monoclinic hafnium oxide [P2₁/c, monoclinic], pair made of C incorporated on the O sublattice and Li at an interstitial site
functional: PBE0
remark: C_O–Li_i(+5) may not be converged
pair binding energy ((C_O-Liᵢ)⁵⁺ from C_O⁴⁺ + Liᵢ¹⁺, energy cost of separating the pair): -0.46 eV

GaAs (gallium arsenide), pair made of H at an interstitial site and H at an interstitial site
functional: r2SCAN
pair binding energy ((Hᵢ-Hᵢ)⁰ from Hᵢ¹⁻ + Hᵢ¹⁺, energy cost of separating the pair): 2.17 eV

β-silicon nitride, pair made of Mg incorporated on the Si sublattice and P incorporated on the Si sublattice
functional: HSE06
pair binding energy ((Mg_Si-P_Si)¹⁺ from Mg_Si⁰ + P_Si¹⁺, energy cost of separating the pair): 0.57 eV
pair binding energy ((Mg_Si-P_Si)⁰ from Mg_Si¹⁻ + P_Si¹⁺, energy cost of separating the pair): 1.01 eV
pair binding energy ((Mg_Si-P_Si)¹⁻ from Mg_Si²⁻ + P_Si¹⁺, energy cost of separating the pair): 1.52 eV
pair binding energy ((Mg_Si-P_Si)³⁻ from Mg_Si²⁻ + P_Si¹⁻, energy cost of separating the pair): -0.37 eV

wurtzite GaN [P63mc], Be on Ga's site next to Li on Ga's site
functional: r2SCAN
remark: the host may rearrange around Be_Ga–Li_Ga(0)
pair binding energy ((Be_Ga-Li_Ga)⁰ from Be_Ga⁰ + Li_Ga⁰, energy cost of separating the pair): 0.52 eV